In6B (P6_3/mmc, #194)
functional: r2SCAN
density: 6.90 g/cm³
cohesive energy: 2.80 eV/atom
states at Fermi level: 0.41 per eV per atom

VCoB4 (P6/mmm, #191)
functional: r2SCAN
density: 5.69 g/cm³
energy above competing phases: 120 meV/atom
cohesive energy: 6.07 eV/atom
states at Fermi level: 0.23 per eV per atom

HgBeTe2 (Pna2_1, #33)
functional: r2SCAN+rVV10
density: 6.97 g/cm³
energy above competing phases: 14 meV/atom
cohesive energy: 2.71 eV/atom

56SiO2·32.1SrO·8.3TiO2·3.6Ta2O5 glass
functional: a learned potential
density: 3.545 g/cm³
number density: 67.315 atoms/nm³
mean coordination of the cations: 5.126

MnGaSi (P4/nmm)
functional: r2SCAN
density: 6.02 g/cm³
energy above competing phases: 55 meV/atom
cohesive energy: 3.75 eV/atom
states at Fermi level: 0.31 per eV per atom

Ge2Sb2S7 (Fdd2)
functional: r2SCAN
density: 2.56 g/cm³
energy above competing phases: 20 meV/atom
cohesive energy: 3.39 eV/atom

LaIrF6 (P-31c, #163)
functional: r2SCAN
density: 5.85 g/cm³

C16H14IN3Se2 (P1)
functional: r2SCAN+D3(BJ)
density: 2.107 g/cm³
mean distance to the nearest neighbour: 1.227 Å
lattice constant a: 4.093 Å
lattice constant b: 7.893 Å
lattice constant c: 13.25 Å
mean distance from the Se site to its 2 nearest neighbours: 1.921 Å

Hf3SnO8 (P-1, #2)
functional: r2SCAN
density: 9.31 g/cm³
energy above competing phases: 41 meV/atom
cohesive energy: 7.03 eV/atom

CsInTe2 (I-42d)
functional: r2SCAN
density: 4.71 g/cm³
energy above competing phases: 53 meV/atom
cohesive energy: 2.79 eV/atom

amorphous Hf85Zr15 oxide
functional: r2SCAN+rVV10
remark: a learned potential made the glass
density: 8.95 g/cm³

ErMnGe (Pnma)
functional: r2SCAN
density: 8.46 g/cm³
energy above competing phases: -23 meV/atom
states at Fermi level: 0.77 per eV per atom

Ag2GeTe3 (Imm2, #44)
functional: r2SCAN+rVV10
density: 6.03 g/cm³
energy above competing phases: 21 meV/atom
cohesive energy: 3.03 eV/atom
states at Fermi level: 0.17 per eV per atom

ScCu4Ga (Cmmm)
functional: r2SCAN
density: 7.247 g/cm³
mean distance to the nearest neighbour: 2.511 Å
lattice constant a: 4.882 Å
lattice constant b: 8.453 Å
lattice constant c: 4.096 Å
mean distance from the Sc site to its 18 nearest neighbours: 3.063 Å

MnCo4Ge6 (I-42m)
functional: r2SCAN
density: 7.61 g/cm³
energy above competing phases: 66 meV/atom
cohesive energy: 4.20 eV/atom
states at Fermi level: 0.28 per eV per atom

amorphous Si13Ga5Se59Te23
functional: a learned potential
density: 4.240 g/cm³
number density: 30.740 atoms/nm³
mean coordination: 2.405

61.7ZrO2·23.5La2O3·14.8SiO2 glass
functional: r2SCAN+rVV10
remark: a learned potential made the glass
density: 5.49 g/cm³

Y2TaTe5 (P-1, #2)
functional: r2SCAN+rVV10
density: 6.31 g/cm³
energy above competing phases: 112 meV/atom
cohesive energy: 4.79 eV/atom

GaTiN2 (R-3m, #166)
functional: r2SCAN
density: 6.34 g/cm³
energy above competing phases: 403 meV/atom
cohesive energy: 5.17 eV/atom
states at Fermi level: 0.40 per eV per atom

As39Te61 glass
functional: r2SCAN+rVV10
remark: a learned potential made the glass
density: 5.43 g/cm³

Mg2SeS (P-4m2)
functional: r2SCAN+rVV10
density: 2.75 g/cm³
energy above competing phases: 45 meV/atom
cohesive energy: 3.89 eV/atom

CdAlSbSe (R3m)
functional: r2SCAN+rVV10
density: 4.93 g/cm³
energy above competing phases: -15 meV/atom
cohesive energy: 3.15 eV/atom

As27Sb23Se50 glass
functional: r2SCAN+rVV10
remark: a learned potential made the glass
density: 4.974 g/cm³
Young's modulus: 19.008 GPa
mean coordination: 2.573
mean bond length: 2.561 Å
formation energy: -0.085 eV/atom

Zr2Ni2In (P4/mbm, #127)
functional: r2SCAN
density: 8.04 g/cm³
energy above competing phases: -65 meV/atom
cohesive energy: 5.16 eV/atom
states at Fermi level: 0.56 per eV per atom